compound & space group & theory & result \\
\hline
F3FeI & No. 14 & r²SCAN+U & size of the spin moment per iron atom with spin-orbit interaction included 3.87 μ_B \\
O6PuRb2Y & No. 225 & r²SCAN+U & size of the spin moment per plutonium atom with spin-orbit interaction included 1.16 μ_B \\